NaAcS2 [I41/amd] by r²SCAN+rVV10 → highest phonon frequency 321 cm-1, highest longitudinal phonon frequency at gamma 321 cm-1, mean phonon frequency 150 cm-1, Debye temperature of the mean phonon frequency 289 K, widest phonon gap 0 cm-1, zero point energy 28.0 meV/atom
La2Si2O7 [P1, #1] by DFT-r2SCAN → highest phonon frequency 1059 cm-1, highest longitudinal phonon frequency at gamma 1059 cm-1, mean phonon frequency 427 cm-1, Debye temperature of the mean phonon frequency 819 K, widest phonon gap 97 cm-1, zero point energy 79.4 meV/atom
BaCa3F8 [Pm-3m, #221] by DFT-r2SCAN → highest phonon frequency 434 cm-1, highest longitudinal phonon frequency at gamma 434 cm-1, mean phonon frequency 229 cm-1, Debye temperature of the mean phonon frequency 439 K, widest phonon gap 0 cm-1, zero point energy 42.6 meV/atom
Ba4Mg(CN2)4F2 [P2_1/c, #14] by DFT-r2SCAN → highest phonon frequency 2135 cm-1, highest longitudinal phonon frequency at gamma 2135 cm-1, mean phonon frequency 466 cm-1, Debye temperature of the mean phonon frequency 895 K, widest phonon gap 698 cm-1, zero point energy 86.7 meV/atom
PbAlIO6 [P312, #149] by DFT-r2SCAN → highest phonon frequency 769 cm-1, highest longitudinal phonon frequency at gamma 767 cm-1, mean phonon frequency 397 cm-1, Debye temperature of the mean phonon frequency 761 K, widest phonon gap 15 cm-1, zero point energy 73.7 meV/atom
Fe2Al3Si3 [P21/c] by DFT-r2SCAN → highest phonon frequency 512 cm-1, mean phonon frequency 286 cm-1, Debye temperature of the mean phonon frequency 549 K, widest phonon gap 11 cm-1, zero point energy 53.2 meV/atom, isochoric specific heat at 298 K 0.608 J/(g K)
GaAl3N4 [Pmn21] by DFT-r2SCAN → highest phonon frequency 888 cm-1, highest longitudinal phonon frequency at gamma 888 cm-1, mean phonon frequency 504 cm-1, Debye temperature of the mean phonon frequency 966 K, widest phonon gap 58 cm-1, zero point energy 93.7 meV/atom
LaScGe2O7 [C2, #5] by DFT-r2SCAN → highest phonon frequency 868 cm-1, highest longitudinal phonon frequency at gamma 862 cm-1, mean phonon frequency 376 cm-1, Debye temperature of the mean phonon frequency 721 K, widest phonon gap 120 cm-1, zero point energy 69.9 meV/atom
PtSeS [P3m1, #156] by r²SCAN+rVV10 (remark: may be too low, without LO-TO splitting) → highest phonon frequency 325 cm-1
CrCl2 [Pnnm] by r²SCAN+U → highest phonon frequency 357 cm-1, highest longitudinal phonon frequency at gamma 357 cm-1, mean phonon frequency 176 cm-1, Debye temperature of the mean phonon frequency 338 K, widest phonon gap 29 cm-1, zero point energy 32.8 meV/atom
Mn2Se3S [Pm, #6] by r²SCAN+rVV10 → highest phonon frequency 334 cm-1, mean phonon frequency 184 cm-1, Debye temperature of the mean phonon frequency 354 K, widest phonon gap 7 cm-1, zero point energy 34.3 meV/atom, isochoric specific heat at 298 K 0.366 J/(g K)
TiFeRhGa [F-43m] by DFT-r2SCAN (remark: may be too low, without LO-TO splitting) → highest phonon frequency 325 cm-1
CaMnSi2O6 [C2/c] by r²SCAN+U → highest phonon frequency 1145 cm-1, highest longitudinal phonon frequency at gamma 1122 cm-1, mean phonon frequency 454 cm-1, Debye temperature of the mean phonon frequency 870 K, widest phonon gap 154 cm-1, zero point energy 84.4 meV/atom
MnTe2S6 [C2/m, #12] by r²SCAN+rVV10 (remark: may be too low, without LO-TO splitting) → highest phonon frequency 369 cm-1
BaAgTeF [P4/nmm, #129] by r²SCAN+rVV10 → highest phonon frequency 319 cm-1, highest longitudinal phonon frequency at gamma 319 cm-1, mean phonon frequency 120 cm-1, Debye temperature of the mean phonon frequency 230 K, widest phonon gap 51 cm-1, zero point energy 22.3 meV/atom
MgSc2S4 [Fd-3m, #227] by DFT-r2SCAN → highest phonon frequency 415 cm-1, highest longitudinal phonon frequency at gamma 415 cm-1, mean phonon frequency 232 cm-1, Debye temperature of the mean phonon frequency 446 K, widest phonon gap 11 cm-1, zero point energy 43.2 meV/atom
CaMoF5 [C2/c] by r²SCAN+U → highest phonon frequency 642 cm-1, highest longitudinal phonon frequency at gamma 642 cm-1, mean phonon frequency 261 cm-1, Debye temperature of the mean phonon frequency 501 K, widest phonon gap 36 cm-1, zero point energy 48.6 meV/atom
MgHfO3 [R3c, #161] by DFT-r2SCAN → highest phonon frequency 762 cm-1, mean phonon frequency 367 cm-1, Debye temperature of the mean phonon frequency 705 K, widest phonon gap 130 cm-1, zero point energy 68.3 meV/atom, isochoric specific heat at 298 K 0.377 J/(g K)
TiRuSi [Pnma, #62] by DFT-r2SCAN (remark: may be too low, without LO-TO splitting) → highest phonon frequency 445 cm-1
Ni2PtS6 [C2/m, #12] by r²SCAN+rVV10 (remark: may be too low, without LO-TO splitting) → highest phonon frequency 382 cm-1
YAl2Si2 [P-3m1, #164] by DFT-r2SCAN → highest phonon frequency 393 cm-1, mean phonon frequency 244 cm-1, Debye temperature of the mean phonon frequency 468 K, widest phonon gap 57 cm-1, zero point energy 45.3 meV/atom, isochoric specific heat at 298 K 0.551 J/(g K); vs measured: Debye temperature = 390 K (CaAl2Si2 type, polycrystal, calorimetric, sample contains up to 5% Al impurity, relaxation calorimetry)
VMnAs [P4/nmm, #129] by DFT-r2SCAN → highest phonon frequency 328 cm-1, mean phonon frequency 197 cm-1, Debye temperature of the mean phonon frequency 377 K, widest phonon gap 0 cm-1, zero point energy 36.6 meV/atom, isochoric specific heat at 298 K 0.381 J/(g K)
Nb4CrSi3 [I4/mcm, #140] by DFT-r2SCAN → highest phonon frequency 470 cm-1, mean phonon frequency 246 cm-1, Debye temperature of the mean phonon frequency 472 K, widest phonon gap 20 cm-1, zero point energy 45.8 meV/atom, isochoric specific heat at 298 K 0.346 J/(g K)
Ba5As3 [P63/mcm] by r²SCAN+rVV10 (remark: has imaginary modes; may be too low, without LO-TO splitting) → highest phonon frequency 163 cm-1